Simulation summary

Within DFT (r2SCAN), Ca$_{2}$Pd intermetallic (I4/mmm, no. 139) is found to have a phonon-limited in-plane resistivity ρ$_{ab}$ at 300 K of 10.11 μΩ·cm, a phonon contribution to the c-axis resistivity at 300 K of 7.512 μΩ·cm, a λ$_{ep}$ of 0.136 and an electron mean free path at 300 K of 22.62 nm.
Within r²SCAN on a learned potential's paths, O hopping between interstitial positions in tetragonal magnesium orthotitanate (path: the easiest that leads in all three directions) is found to have a migration barrier E$_{m}$ for 3D percolation of 0.84 eV.
Within r²SCAN+rVV10, CrTeBr (P3m1, no. 156) is found to have an exfoliation energy of 15.4 meV Å⁻², a per-atom exfoliation energy of 63 meV per atom and a vacuum potential jump across the isolated layer of 0.21 eV.
the calcium europium bromide CaEuBr$_{4}$ (P2/m, no. 10) was studied in r²SCAN+rVV10, where its J$_{s}$ equals 0.40 T.
CsPbScI6 (P312) was studied in r²SCAN+rVV10 shifted to the HSE06 gap, where its refractive index perpendicular to the c axis at 589 nm equals 2.18 and its RI at 589 nm (along c) equals 2.06.
Within DFT (r2SCAN), dicalcium magnesium disilicate (Ca$_{2}$MgSi$_{2}$O$_{7}$) (P$\bar{4}$2$_{1}$m, no. 113) (remark: signs depend on the cell's orientation) is found to have a piezoelectric constant e$_{14}$ of 0.15 C m⁻² and a piezoelectric constant e$_{36}$ of -0.18 C m⁻².
the strontium lead selenide Sr$_{2}$PbSe$_{3}$ (Immm, no. 71) was studied in r²SCAN+rVV10 shifted to the HSE06 gap, where its long-wavelength limit of the optical refractive index n$_{∞}$ equals 2.63, its electronic dielectric constant equals 6.93, its index of refraction n for 589 nm light equals 2.97, its birefringence Δn at long wavelengths equals 0.244, its birefringence (λ = 589 nm) equals 0.608 and its E$_{onset}$ (direct absorption, α = 1/μm) equals 2.62 eV.
RbCuIrCl6 (C2) was studied in hybrid DFT (HSE06), where its calculated E$_{gap}$ equals 1.76 eV.
Li at an interstitial site in monoclinic hafnia (P2$_{1}$/c, no. 14) was studied in r²SCAN with HSE06 band edges (remark: further charges may be stable), where its unpaired electron number in the q = +1 state equals 0.00 and its unpaired electron number in the q = 0 state equals 1.
orthorhombic InSrRb2Sb2 (#72) was studied in r²SCAN+rVV10, where its VLT (10 nm film) equals 51 %, its hyperbolic spectral bandwidth Δ(ħω) equals 0.44 eV and its mean imaginary part of the interband dielectric function from 800 to 2500 nm equals 3.3.
The (10$\bar{1}$0) surface plane of ScRh$_{4}$Ga$_{3}$ intermetallic (R$\bar{3}$m, no. 166) (slab thickness = 5.0 Å) was studied in DFT (r2SCAN), where its DOS near E$_{F}$ (about ±0.2 eV) equals 0.564 states/eV per atom.
Within DFT (r2SCAN), La2ReO5 (I4/m) (at 600 K) is found to have a third-order force as a percentage of the second-order force for classical thermal displacements of 21, a four-phonon percentage of the total scattering rate of heat-carrying phonons of 9 and a 100 × κ$_{C}$/(κ$_{P}$ + κ$_{C}$) of 18.